C28H26CuN4O6 (space group P-1)
functional: r2SCAN+rVV10
absolute difference between majority- and minority-spin VBM energies: 0.79 eV
energy of the other spin channel's band edge above the conduction band minimum: 0.79 eV

Ca2ZrVO6 (space group P21/c)
functional: r2SCAN+U
absolute difference between majority- and minority-spin VBM energies: 1.64 eV
energy of the other spin channel's band edge above the conduction band minimum: 0.68 eV

Ba3MnTi2O8 (space group P-3m1)
functional: r2SCAN+U
absolute difference between majority- and minority-spin VBM energies: 1.32 eV
energy of the other spin channel's band edge above the conduction band minimum: 0.09 eV

Cu5Cr2O2(PO4)4 (space group C2/m)
functional: r2SCAN+U
absolute difference between majority- and minority-spin VBM energies: 0.20 eV
energy of the other spin channel's band edge above the conduction band minimum: 3.25 eV

Cs2U3MoO12 (space group R-3m)
functional: r2SCAN+U
absolute difference between majority- and minority-spin VBM energies: 1.51 eV
energy of the other spin channel's band edge above the conduction band minimum: 0.12 eV

GdVO3 (space group P-1)
functional: r2SCAN+U
absolute difference between majority- and minority-spin VBM energies: 2.17 eV
energy of the other spin channel's band edge above the conduction band minimum: 0.66 eV

KMnScF6 (space group P-31c)
functional: r2SCAN+U
absolute difference between majority- and minority-spin VBM energies: 3.03 eV
energy of the other spin channel's band edge above the conduction band minimum: 0.34 eV

FeBPO4(OH)2 (space group P3221)
functional: r2SCAN+U
absolute difference between majority- and minority-spin VBM energies: 1.30 eV
energy of the other spin channel's band edge above the conduction band minimum: 0.50 eV